Computed values

When hexagonal LaNiCuSi (P-6m2) is calculated with PET-OMat-S (machine-learned potential), the lowest optical phonon frequency at Γ (imaginary shown as negative) is 53.53 1/cm.
We ran r²SCAN on tetragonal CsKRb2Mg4P4 (I4mm) and found that its lowest optical phonon frequency at Γ (imaginary shown as negative) is 64.24 1/cm, its average high-frequency dielectric constant is 5.529, its n∞ (orientational average) is 2.352 and its double refraction (ne − no) is -0.195.
When KLaTi2O6 (C2/m) (+2% uniaxial strain along [010]) is calculated with r2SCAN+D3(BJ)-ATM, the lowest optical phonon frequency at Γ (imaginary shown as negative) is 22.12 1/cm, the average high-frequency dielectric constant is 3.485 and the n∞ (orientational average) is 1.867.
When monoclinic ordered Mg0.25Zn0.75Se (Pm) is calculated with PBEsol, the lowest optical phonon frequency at Γ (imaginary shown as negative) is 49.07 1/cm, the average high-frequency dielectric constant is 6.583 and the n∞ (orientational average) is 2.566.
When shandite-type Ni3In2Se2 (-1.5% biaxial strain in the (11-20) plane) is calculated with PBEsol, the lowest optical phonon frequency at Γ (imaginary shown as negative) is 83.32 1/cm.
We ran vdW-DF2 on SnSe2 (I-42d) (remark: doubtful: it relaxed to a cell whose proportions differ from the given one's by over 8%) and found that its lowest optical phonon frequency at Γ (imaginary shown as negative) is 28.16 1/cm.
When Ga2Al3P4As (Imm2) (-2.4% biaxial strain in the (010) plane) is calculated with r²SCAN, the lowest optical phonon frequency at Γ (imaginary shown as negative) is 81.56 1/cm, the average high-frequency dielectric constant is 8.245 and the n∞ (orientational average) is 2.871.
When trigonal CdHg4Zn3Te8 (P3m1) is calculated with Stillinger-Weber (force field), the lowest optical phonon frequency at Γ (imaginary shown as negative) is 15.48 1/cm.
When ilmenite-type sodium niobate (R-3) is calculated with r²SCAN, the lowest optical phonon frequency at Γ (imaginary shown as negative) is 165.6 1/cm, the lattice thermal conductivity at room temperature, averaged over x, y and z is 5.090 W/(m K), the phonon thermal conductivity perpendicular to the c-axis at room temperature is 6.138 W/(m K), the lattice thermal conductivity κL along c at room temperature is 2.993 W/(m K) and the average κL at room temperature (isotopically pure) is 5.091 W/(m K).
When cubic SrPbFeNbO6 (F-43m) is calculated with PET-OMat-S (machine-learned potential) (remark: not the ground state), the lowest optical phonon frequency at Γ (imaginary shown as negative) is -80.00 1/cm.
We ran HSE06+D3 on orthorhombic carbon diselenide (CSe2) (Cmce) (at 4.5 GPa) and found that its lowest optical phonon frequency at Γ (imaginary shown as negative) is 50.08 1/cm.
When monoclinic VAu (P2_1/m) is calculated with HSE06, the lowest optical phonon frequency at Γ (imaginary shown as negative) is 52.10 1/cm.